At the r2SCAN meta-GGA level, Ga2Al3Sb5 (space group R3m, #160) (under 4 GPa) shows a lowest optical phonon frequency at Γ (imaginary shown as negative) of 35.70 cm⁻¹.

At the SevenNet-0 (machine-learned potential) level, MgYScAl (space group F-43m, #216) shows a lowest optical phonon frequency at Γ (imaginary shown as negative) of 142.3 cm⁻¹.

According to MACE-MPA-0 (machine-learned potential), BaRhSnGe2 (space group I4mm, #107) has a lowest optical phonon frequency at Γ (imaginary shown as negative) of 73.21 cm⁻¹.

At the DFT (PBEsol) level, La2Ni3Si (space group P-6m2, #187) shows a lowest optical phonon frequency at Γ (imaginary shown as negative) of 76.95 cm⁻¹, a phonon contribution to the basal-plane electrical resistivity at 300 K of 32.55 μΩ-cm, a phonon-limited resistivity along the c axis at 300 K of 63.43 μΩ-cm, an electron-phonon mass enhancement parameter λ of 0.273 and an electronic MFP λe (T = 300 K) of 5.630 nm.

At the r2SCAN meta-GGA level, Cd2AsI (space group I-42d, #122) (under 1 GPa) shows a lowest optical phonon frequency at Γ (imaginary shown as negative) of 25.11 cm⁻¹.

At the r2SCAN meta-GGA level, Al3GaInN5 (space group Imm2, #44) shows a lowest optical phonon frequency at Γ (imaginary shown as negative) of 49.42 cm⁻¹, an average high-frequency dielectric constant of 5.884 and a zero-frequency electronic refractive index (directional average) of 2.426.

According to DFT (PBEsol), MgCdSc8Zr2 (space group I4/mmm, #139) (+1.6% (110) biaxial strain) has a lowest optical phonon frequency at Γ (imaginary shown as negative) of 67.80 cm⁻¹.

At the HSE06 hybrid DFT level, Gd2Si2O7 (space group C2/m) (+1.5% biaxial strain in the (100) plane) shows a lowest optical phonon frequency at Γ (imaginary shown as negative) of 80.06 cm⁻¹.

According to DFT (PBEsol), CoSn2 (cobalt distannide) (space group Fm-3m, #225) has a lowest optical phonon frequency at Γ (imaginary shown as negative) of 145.4 cm⁻¹.

At the HISS level, CaAu2Si2 (space group I4/mmm) shows a lowest optical phonon frequency at Γ (imaginary shown as negative) of 47.35 cm⁻¹.

According to SevenNet-l3i5 (machine-learned potential), Cu3CdZn2O6 (space group P3m1, #156) has a lowest optical phonon frequency at Γ (imaginary shown as negative) of 25.76 cm⁻¹.

According to r2SCAN meta-GGA, InAl4Sb5 (space group I-4m2, #119) (-0.8% (001) biaxial strain) has a lowest optical phonon frequency at Γ (imaginary shown as negative) of 42.45 cm⁻¹, an average high-frequency dielectric constant of 10.86 and a zero-frequency electronic refractive index (directional average) of 3.295.

At the PBEsol0 level, BaMgPO4F (space group C2/c) shows a lowest optical phonon frequency at Γ (imaginary shown as negative) of 39.30 cm⁻¹.

According to r2SCAN meta-GGA, L12 PdCu3 (under 4.5 GPa) has a lowest optical phonon frequency at Γ (imaginary shown as negative) of 155.3 cm⁻¹.

According to DFT (PBEsol), CsKPdH2 (space group I4mm) has a lowest optical phonon frequency at Γ (imaginary shown as negative) of 41.39 cm⁻¹.

According to DFT (PBEsol), Ir2Cd3 (space group P-3m1) has a lowest optical phonon frequency at Γ (imaginary shown as negative) of 77.42 cm⁻¹.

At the MACE-MPA-0 (machine-learned potential) level, Ba4RhAu (space group C2/m, #12) shows a lowest optical phonon frequency at Γ (imaginary shown as negative) of 35.25 cm⁻¹.

At the PET-OMAD-S (machine-learned potential) level, Cd2Mg3S3Se2 (space group Imm2, #44) shows a lowest optical phonon frequency at Γ (imaginary shown as negative) of 35.73 cm⁻¹.

At the DFT (PBEsol) level, BiAlF6 (space group R-3) (at 12 GPa) shows a lowest optical phonon frequency at Γ (imaginary shown as negative) of 88.50 cm⁻¹.

At the GAM level, Ta2CrCo (space group Fm-3m, #225) shows a lowest optical phonon frequency at Γ (imaginary shown as negative) of 167.9 cm⁻¹.

At the r2SCAN+D3(BJ) level, InGa3Te2S2 (space group P3m1, #156) (under 3 GPa) shows a lowest optical phonon frequency at Γ (imaginary shown as negative) of 28.92 cm⁻¹.

At the r2SCAN meta-GGA level, TiRhAl (space group P63/mmc, #194) shows a lowest optical phonon frequency at Γ (imaginary shown as negative) of -43.26 cm⁻¹.

According to r2SCAN meta-GGA, BaTiP2S8 (space group P-3) (+4.5% biaxial strain in the (0001) plane) has a lowest optical phonon frequency at Γ (imaginary shown as negative) of 40.57 cm⁻¹.

According to rVV10, C22H18Cl2N2Pd (space group P-1) (at 2 GPa) has a lowest optical phonon frequency at Γ (imaginary shown as negative) of 60.98 cm⁻¹.